When Mg4Zn2In5 in P2/m is calculated with r2SCAN, the imaginary part of the interband dielectric function at 3 eV is 7.1 and the imaginary part of the interband dielectric function at 5 eV is 1.5.